Calculated properties

Crystal, Space group, System, Theory, Remark, Surface energy [J/m²]
Cu2HgTiTe4(111), P-42m, -, r²SCAN, -, 0.37
TiGe2O6(110), P42/mnm, -, r²SCAN+rVV10, -, 1.16
Fe13Ge2(131), P-1, -, r²SCAN, -, 2.21
NaCaPt6Ag2B2(10-10), P6/mmm, -, r²SCAN, -, 1.42
Ti3MoRh2(110), P4/mmm, 4.4 Å thick layer, SevenNet-0 (machine-learned potential), -, 1.52
YBiSe, P4/nmm, "(100) surface, 4.2 Å film", PBEsol, -, 0.36
Ba2SrS3, P-3m1, "(10-10) surface, 11.4 Å film", HSE06, -, 0.94
V6SiSb(110), Pm-3, half a plane of V termination above V, r²SCAN, -, 2.53
GdFe4B(10-11), P6/mmm, half a plane of Gd termination above Fe, r²SCAN, -, 2.17
Cs2GeSe3(010), C2/m, -, r²SCAN, -, 0.15
Fe5As, Cmmm, "(010) surface, 17.8 Å film", HSE06, doubtful: it includes the strain energy of another functional's geometry, 2.52
Sr4HgPb2(10-11), R-3m, 9.6 Å thick layer, LDA, doubtful: it includes the strain energy of another functional's geometry, 0.75
Cu2Ga2TeSe3(11-1), C2, -, r²SCAN, -, 0.39
Cu2V2O7, Fdd2, "(010) surface, 5.1 Å film", r²SCAN+D3(BJ), not the ground state, 0.64
Be19Sn3Ge20P38(011), P2, -, r²SCAN, perhaps lowered by a distortion, 1.09
V3Zn, Pm-3n, (100) surface, PBEsol, -, 2.53
Cu5Zn8, I-43m, (411) surface, PBEsol, -, 1.53
BaMg11Au(010), C2/m, -, r²SCAN, -, 0.78
Nb2Rh5Pt5(100), C2/m, 15.6 Å thick layer, PBEsol, -, 2.61
Cd2ZnTe3(100), C2, 20.2 Å thick layer, r²SCAN, -, 0.28
Sc2Te3, R-3m, (0001) surface, r²SCAN+rVV10, -, 0.15
lithium hexaboride (LiB6), Pm-3m, (100) surface plane, r²SCAN, -, 1.20
NaLi4NBr2(11-20), R-3m, 3.8 Å thick layer, HSE06, -, 0.22
AgTiF6(10-1), P-1, half a plane of Ag termination above F, r²SCAN, -, 0.27